Within r²SCAN, rhombohedral Li<sub>8</sub>IrO<sub>6</sub> [R-3, rhombohedral] is found to have a mean local plus induced spin moment per Ir atom of 1 μ_B. MoCo3Al2 [P4/mmm] was studied in r²SCAN, where its net magnetic moment μ equals 0.00 μB per atom. The (10-11) surface of Co4GaGe3 [R3] (ending in Co over Ge) was studied in r²SCAN, where its average surface formation energy equals 1.41 J/m² and its directionally averaged mean tensile surface stress f equals 3.3 N/m. CsNaMgTe2 [C2/m] was studied in r2SCAN+rVV10, where its enthalpy of formation equals -1.18 eV/atom. Ti2AlC MAX phase [P63/mmc] was studied in optB86b-vdW, where its electronic density of states near the Fermi level (within about 0.2 eV) equals 0.351 states/eV per atom. Within r2SCAN+rVV10, a film of orthorhombic ZrGe<sub>2</sub> (010) on cubic CdSe (100) is found to have a shortest interfacial contact distance of 2.69 angstrom and an interface dipole of -2.62 eV. Within r²SCAN, tetragonal Nb<sub>5</sub>Mo<sub>3</sub> [P4/mmm, tetragonal] is found to have an imaginary dielectric function ε<sub>2</sub> (interband only) at 0.5 eV of 69, an imaginary dielectric function ε<sub>2</sub> (interband only) at 0.75 eV of 46, an imaginary dielectric function ε<sub>2</sub> (interband only) at 1 eV of 32, an imaginary dielectric function ε<sub>2</sub> (interband only) at 1.25 eV of 29, an imaginary dielectric function ε<sub>2</sub> (interband only) at 1.5 eV of 28 and an imaginary dielectric function ε<sub>2</sub> (interband only) at 2 eV of 26. C12H9MnO3S [P21/m] was studied in r2SCAN+rVV10, where its m<sub>h</sub>* along b equals 1.7 m_e, its hole effective mass at 19° from [101] equals 7.9 m_e and its hole effective mass at 6° from [10−1] equals 8.7 m_e. HfZrO4 [Cmmm] was studied in r²SCAN, where its valence band edge slope dE_v/dT at 300 K with fixed lattice parameters equals 0.26 meV/K, its fixed-lattice zero-point renormalisation of the valence band edge equals 256 meV and its valence band edge shift at 300 K (fixed lattice) equals 297 meV. Within r2SCAN+rVV10, triclinic C<sub>17</sub>H<sub>15</sub>BrN<sub>2</sub>O<sub>2</sub> [P-1, triclinic] is found to have a hole effective mass m<sub>h</sub>* at 3° from [010] of 7.5 m_e and a m* of holes at 6° from the a-axis of 31 m_e. PuHfF6 [Fm-3m] was studied in r²SCAN, where its Pu-site μ<sub>spin</sub> magnitude (incl. SOC) equals 4.91 μ_B and its total spin magnetization with SOC equals 5.82 μB per formula unit. Within r2SCAN+rVV10, cubic Ne [Fm-3m, cubic] is found to have a mean atoms-in-molecules (AIM) charge on Ne of 0.00 e.